Simulation summary

When the P-3m1 NiTe2(0001)/Cccm SrGa2Te4(010) interface is calculated with r²SCAN+rVV10 with HSE06 band edges (remark: this method failed a lab check: a barrier's change between two metals on one substrate), the ΦBn is 0.587 eV and the ΦBp is 0.259 eV.
We ran r²SCAN with HSE06 band edges on ScB2 in contact with In2AsP(110) (remark: this method failed its lab check) and found that its ΦBn is 0.19 eV and its ΦBp is 0.56 eV.
We ran r²SCAN+rVV10 with HSE06 band edges on Pm-3m RuAl(110) on I-42d CuGaTe2(110) (remark: this method failed a lab check: a barrier's change between two metals on one substrate) and found that its ΦBn is 0.543 eV and its ΦBp is 0.657 eV.
We ran DFT (r2SCAN) on Be in place of Ga at the interface of Pt(311) on GaN(10-10) (2.02×10¹⁴ per cm²) (remark: an idealized interface; this method failed its lab check on Si and Ge) and found that its Schottky barrier height for electrons, φBn is 1.46 eV and its SBH for holes is 0.90 eV.
When Fd-3m TiW(110) [bcc (110)] on F-43m CdTe(110) is calculated with r²SCAN+rVV10 with HSE06 band edges (remark: this method failed a lab check: a barrier's change between two metals on one substrate), the ΦBn is -0.26 eV and the ΦBp is 1.55 eV.
When the I4/mmm Pt2Si(101)/P21/m V2O5(001) interface is calculated with r²SCAN+rVV10 with HSE06 band edges (remark: this method failed a lab check: a barrier's change between two metals on one substrate), the ΦBn is 0.33 eV and the ΦBp is 2.50 eV.
When a 4H-SiC channel with an a-Ti0.6La0.4O1.31N0.33 dielectric is calculated with r²SCAN with hybrid band edges (remark: a learned potential made the glass; this method failed a lab check: barrier for electrons), the conduction-edge offset (barrier for electrons) is -0.363 eV.
When TiSi2 on Si(001), with segregated Au is calculated with r²SCAN with HSE06 band edges (remark: this method failed its lab check), the ΦBn is 0.58 eV and the ΦBp is 0.54 eV.